First-principles data

rhombohedral NSnZr6 (space group R-3, No. 148) by r²SCAN → mean interband ε2 from 800 to 2500 nm 38
monoclinic Ca2Ga3Zn (space group Cm, No. 8) by r²SCAN → mean interband ε2 from 800 to 2500 nm 21